Simulation summary

Compound, Symmetry, System, Functional, Result
AgAu2CuIn2, P3m1, on the lattice of NiAu2CuIn2, r2SCAN meta-GGA, density of states within about 0.2 eV of the Fermi level 0.212 states/eV per atom
intermetallic Ba6MgAl2, Immm, -, r2SCAN meta-GGA, "electrons per atom (filled shells, Ba 5p) 6.0; band centre from the Fermi level (filled shells, Ba 5p) -14.50 eV; electrons per atom (filled shells, Al 3p) 3.1; band centre from the Fermi level (filled shells, Al 3p) -1.08 eV"